C21H15NS (space group #2) | r2SCAN+rVV10 | average C Bader charge: 0.01 e | average H Bader charge: 0.06 e | average N Bader charge: -1.30 e | average S Bader charge: 0.25 e
AgCuZnF6 (space group P-31c) | HSE06 hybrid DFT | theoretical smallest direct gap: 1.22 eV
ZnWF6 (space group P312) | r2SCAN meta-GGA (remark: doubtful: a missing or small moment may come from starting with too little spin, or none) | frequency of the lowest Γ-point optical mode (negative values denote imaginary frequencies): 97.17 cm⁻¹
barium neodymium niobate (space group #12) | r2SCAN meta-GGA | centroid of the Ba-projected phonon DOS: 91 cm⁻¹ | centroid of the Nd-projected phonon DOS: 149 cm⁻¹ | centroid of the Nb-projected phonon DOS: 244 cm⁻¹ | centroid of the O-projected phonon DOS: 348 cm⁻¹
CrRh6Zn (space group P4/mmm) | r2SCAN meta-GGA | Cr–Rh nearest-neighbor distance: 2.66 Å | nearest-neighbour Rh–Rh distance: 2.66 Å | Rh–Zn nearest-neighbor distance: 2.68 Å
Ni7Al (space group I4/mmm), -0.75% biaxial strain in the (100) plane | EAM (force field) | cell volume per atom: 10.9 Å3/atom
InZrSc2 (space group #123) | r2SCAN meta-GGA | bulk modulus B0: 75 GPa
Y3Ca2Se6 (space group #12) | r2SCAN+rVV10 | E_f: -2.23 eV atom⁻¹
GeSi10C5 (space group P3m1), at 4 GPa | DFT (PBEsol) | average DOS within approximately ±0.4 eV of the Fermi level: 0.274 states/eV per atom
InPdZrSc (space group #99) | r2SCAN meta-GGA | 3d orbital population per Sc atom (occupied states): 1.8 | occupied Sc 3d band centre relative to EF: -2.21 eV | 4d orbital population per Zr atom (occupied states): 3.0 | occupied Zr 4d band centre relative to EF: -1.79 eV | 4d orbital population per Pd atom (occupied states): 9.2 | occupied Pd 4d band centre relative to EF: -3.76 eV
Sr4Si4C3 (space group #4) | r2SCAN meta-GGA | modulus of elasticity in shear: 15 GPa | Young's modulus: 40 GPa
W2TiZrSi2 (space group #99) | r2SCAN meta-GGA | volumetric mass density: 9.475 g/cc | mean distance to the closest neighbouring atom: 2.658 Å | cell length a: 3.727 Å | unit-cell parameter c: 7.101 Å | avg. NN distance at the W site (8 neighbors): 2.643 Å
Ca2S2O7 (space group #2), hole transport | HSE06 + spin-orbit coupling (remark: The holes are so heavy that they may hop rather than move in bands, which the calculation assumes) | S (300 K, doping 1e+18 cm⁻³): 690 μV K⁻¹ | S (300 K, doping 1e+19 cm⁻³): 492 μV K⁻¹ | S (300 K, doping 1e+20 cm⁻³): 295 μV K⁻¹ | S (300 K, doping 1e+21 cm⁻³): 105 μV K⁻¹
Cu3BSe4 (space group #121) | r2SCAN meta-GGA | visible transmittance T_vis at a film thickness of 10 nm: 89 % | width of the hyperbolic frequency range: 0.00 eV | interband ε2 averaged over 800–2500 nm: 20
Ta6Fe2Ba3O21 (space group #15) | r2SCAN+U | b-axis hole effective mass: 2.2 m_e | hole effective mass at 2° from the a axis: 5.0 m_e | hole effective mass at 2° from the normal to the ab plane: 19 m_e
Na3BP2 (space group #14), sodium self-interstitial | DD-RSH-CAM (remark: further charges may be stable) | charge-state transition level (+1/0) referenced to the VBM: 2.73 eV | charge-state transition level (+1/0) under the CBM: 0.54 eV